Calculated properties

HfAu (#129) | PBEsol | volume of the conventional unit cell (Z = 2): 74.96 Å³
PbSnO4 (#18) | r²SCAN+rVV10 | unit cell volume: 152.2 Å³ | number of formula units Z: 2 | volume per atom: 12.68 Å³
Ni6HfAl (P-6m2) | TM | cell volume: 93.83 Å³ | number of formula units Z: 1
Ba2NiZn (R3m) | PBEsol | unit cell volume (hexagonal axes): 401.1 Å³ | number of atoms in the cell: 12
rubidium germanium tribromide (#127) | r²SCAN+rVV10 | volume of the conventional unit cell (Z = 2): 321.6 Å³
Na2Pt (#225) | r2SCAN | cell volume V (Z = 4): 302.8 Å³ | volume per atom: 25.24 Å³
Al2SiGeP2 (#8) | HSE06 | volume of the conventional unit cell: 251.9 Å³ | number of formula units Z: 2 | volume per atom: 20.99 Å³
B1 hafnium(III) nitride | rSCAN | volume of the unit cell: 92.50 Å³ | number of atoms in the cell: 8 | volume per atom: 11.56 Å³